Calculated properties

Calculations on Ti$_4$C (R$\bar{3}$m) with r²SCAN yield a ρ$_{calc}$ of 4.48 g/cm^3.
Calculations on tetragonal Ba$_2$Nb$_5$O$_9$(001) deposited on B3 AlSb(110) with r²SCAN+rVV10 (remark: this method failed a lab check: work of separation) yield a work of separation of 0.674 J/m^2.
Calculations on TaV$_2$Ge$_2$ (P4/mbm) with LDA yield a DOS near E$_F$ (about ±0.2 eV) of 0.875 states/eV per atom.
With r²SCAN, we obtain for MnFe$_2$ (I4/mmm) a largest local spin moment inside an integration sphere of 3.25 μB.